* (SeCl$_3$)(SO$_3$Cl) [P2$_1$]: r²SCAN+D4 volume of the conventional unit cell 399.6 Å³, number of atoms in the cell 18
* Y3ZnCu2 [P4/mmm]: r²SCAN+D3(BJ)+SOC volume of the conventional unit cell (Z = 1) 125.6 Å³
* ordered Sn$_{0.5}$Ge$_{0.5}$Se$_2$ [C2/c]: r²SCAN+D3(BJ) volume of the conventional unit cell 589.9 Å³, number of atoms in the cell 24
* Ti$_2$InN [R-3m]: rVV10 volume of the conventional unit cell (hexagonal axes, 12 atoms) 177.6 Å³, volume per atom 14.80 Å³
* Pb3Ag2Zn2P4 [P-3m1]: PET-OMat-S (machine-learned potential) volume of the conventional unit cell 245.5 Å³, number of formula units Z 1
* Ba$_2$Cu$_3$O$_4$Cl$_2$ [I4/mmm]: rVV10 volume of the conventional unit cell (Z = 2) 432.1 Å³
* SrZrO3 [Cmcm]: PBEsol volume of the conventional unit cell 550.2 Å³, number of atoms in the cell 40
* trigonal magnesium bismuthide: PBEsol+SOC volume of the conventional unit cell (5 atoms) 138.7 Å³
* Ga$_4$Te$_5$Se [Cm]: PET-OMAD-S+D3(BJ) (machine-learned potential) volume of the conventional unit cell 547.0 Å³, number of formula units Z 2
* Pd$_3$PtAl$_3$Ge [R3]: PET-OMAD-S (machine-learned potential) volume of the conventional unit cell (hexagonal axes, Z = 3) 346.7 Å³
* Rb$_2$ZnAsH [P2$_1$/m]: r²SCAN+rVV10 volume of the conventional unit cell (10 atoms) 277.4 Å³
* MgCdGa4O8 [F-43m]: GFN1-xTB (tight binding) volume of the conventional unit cell 648.3 Å³, number of formula units Z 4